Calculated properties

When hexagonal TbPdAl is calculated with r²SCAN, the ΔE_hull is 11 meV atom⁻¹, the DOS(EF) is 0.63 per eV per atom, the γ_bare is 4.47 mJ/(mol K²) and the volumetric mass density is 8.16 g cm⁻³.

We ran r2SCAN, quasi-harmonic to first order, at constant pressure, with the electrons' part, if any on BaLa₂O₂F₄ (I4/mmm) and found that its heat capacity at constant pressure at 300 K (r2SCAN) is 206.1 J/(mol K).

When Y₂Ni₃ZnSi₄ (P4̄m2) is calculated with r²SCAN, the ΔE_hull is 0.0 meV atom⁻¹, the crystal binding energy relative to isolated atoms is 5.03 eV atom⁻¹, the DOS(EF) is 0.31 per eV per atom, the γ_bare is 7.3 mJ/(mol K²) and the volumetric mass density is 5.84 g cm⁻³.

When BaCa₄Mg₅ (P4/mmm) is calculated with r²SCAN, the ΔE_hull is 30 meV atom⁻¹, the crystal binding energy relative to isolated atoms is 1.96 eV atom⁻¹, the DOS(EF) is 0.77 per eV per atom, the γ_bare is 18.1 mJ/(mol K²) and the volumetric mass density is 2.09 g cm⁻³.

When La₆MnSb₂ (P6̄2m) is calculated with r2SCAN+rVV10, the ΔE_hull is 33 meV atom⁻¹, the crystal binding energy relative to isolated atoms is 4.52 eV atom⁻¹, the DOS(EF) is 0.64 per eV per atom, the γ_bare is 13.50 mJ/(mol K²), the volumetric mass density is 6.39 g cm⁻³ and the ΔEf with SOC is -0.698 eV atom⁻¹.

When Ga4Bi (Imma) is calculated with r²SCAN, the ΔE_hull is 162 meV atom⁻¹, the crystal binding energy relative to isolated atoms is 2.58 eV atom⁻¹, the DOS(EF) is 0.35 per eV per atom, the γ_bare is 4.15 mJ/(mol K²), the volumetric mass density is 7.66 g cm⁻³ and the ΔEf with SOC is 0.155 eV atom⁻¹.

When IrPt₈ (I4/mmm) is calculated with r²SCAN, the ΔE_hull is 41 meV atom⁻¹, the crystal binding energy relative to isolated atoms is 5.80 eV atom⁻¹, the DOS(EF) is 1.80 per eV per atom, the γ_bare is 38.07 mJ/(mol K²), the volumetric mass density is 21.32 g cm⁻³ and the ΔEf with SOC is 0.039 eV atom⁻¹.

We ran PBEsol on TiGe₃O₈ (C222) and found that its directionally averaged linear coefficient of thermal expansion (CTE) at 300 K is 4.151 ×10⁻⁶ K⁻¹, its Grüneisen γ(300 K) is 0.826, its Cp at 300 K is 214.8 J/(mol K) and its S(298.15 K) is 185.8 J/(mol K).

We ran PBEsol+DMFT on a (101̄0) surface slab of ScCoGe (about 11 Å thick (on the ordered crystal's own axes)) and found that its electronic specific heat coefficient is 7.743 mJ/(mol K²).

When Pd5PtAl6 (Immm) is calculated with r²SCAN, the ΔE_hull is 46 meV atom⁻¹, the crystal binding energy relative to isolated atoms is 4.90 eV atom⁻¹, the DOS(EF) is 0.30 per eV per atom, the γ_bare is 8.6 mJ/(mol K²), the volumetric mass density is 8.64 g cm⁻³ and the ΔEf with SOC is -0.911 eV atom⁻¹.

We ran r2SCAN+rVV10 on Na₃Ce₃GeS₈ (R3̄m) and found that its ΔE_hull is 104 meV atom⁻¹, its crystal binding energy relative to isolated atoms is 4.67 eV atom⁻¹, its DOS(EF) is 1.00 per eV per atom, its γ_bare is 35.6 mJ/(mol K²) and its volumetric mass density is 3.73 g cm⁻³.

We ran r²SCAN on MgCoSn₃ (C2/m) and found that its ΔE_hull is 162 meV atom⁻¹, its crystal binding energy relative to isolated atoms is 3.16 eV atom⁻¹, its DOS(EF) is 0.36 per eV per atom, its γ_bare is 4.25 mJ/(mol K²), its volumetric mass density is 6.72 g cm⁻³ and its ΔEf with SOC is 0.085 eV atom⁻¹.